Simulation summary

crystal & symmetry & functional & result \\
\hline
BaRu2Ge2 & Fddd & r²SCAN & stiffness coefficient c11 110 GPa; stiffness coefficient c12 70.8 GPa; stiffness coefficient c13 97.9 GPa; stiffness coefficient c22 186 GPa; stiffness coefficient c23 81.0 GPa; stiffness coefficient c33 174 GPa \\
Tl2SiSeS2 & P-1 & r2SCAN+rVV10 & stiffness coefficient c24 -8.9 GPa; stiffness coefficient c25 -2.2 GPa; stiffness coefficient c26 -0.2 GPa; stiffness coefficient c34 7.4 GPa; stiffness coefficient c35 -4.0 GPa; stiffness coefficient c36 -3.5 GPa \\